Computed values

* cubic Ra₂CdMoO₆ (Fm3̄m): HSE06 calculated band-gap energy 3.69 eV
* GaAs/Al₀.₅₆₂₅Ga₀.₄₃₇₅As₀.₆₂₅P₀.₃₇₅ interface (substrate: GaAs(001)): HSE06 + spin-orbit coupling conduction band discontinuity ΔE_c (positive if higher in Al₀.₅₆₂₅Ga₀.₄₃₇₅As₀.₆₂₅P₀.₃₇₅) 0.141 eV, valence band discontinuity ΔE_v (positive if higher in GaAs) 0.448 eV, calculated band gap of GaAs 1.30 eV, calculated band gap of Al₀.₅₆₂₅Ga₀.₄₃₇₅As₀.₆₂₅P₀.₃₇₅ 1.89 eV